DFT results

MgC2 (P-6m2) | DFT-r2SCAN | formation energy: 0.77 eV/atom; vs lab value: MgC2 (P42/mnm): formation enthalpy 21 kcal/mol (298 K)
Rh2Si (Pnma) | r²SCAN+rVV10 | formation energy: -0.75 eV/atom
W2HfN (P4/nmm) | DFT-HSE06 | formation energy: -0.82 eV/atom
Ta6Ba4O19 (I23) | r²SCAN+rVV10 | formation energy: -3.30 eV/atom
AgRu2Y3 (P4/mmm) | DFT-r2SCAN | formation energy: -0.38 eV/atom
Lu7CsSe11 (Cmce) | AM05 | formation energy: -1.77 eV/atom
FeRbS2 (C2/c) | r²SCAN+rVV10 (remark: doubtful: it includes the strain energy of another functional's geometry) | formation energy: -1.10 eV/atom
NbTaAs2P2 (Cm) | PET-OMAD-S (machine-learned potential) | formation energy: -0.65 eV/atom